1. ordered Sr0.5Ca1.5AgPd (#115): DFT (PBEsol) (remark: doubtful) energy relative to the composition-weighted average of SrCa3Pd4 and SrCa3Ag4 in their P4/mmm forms -7.625 meV/atom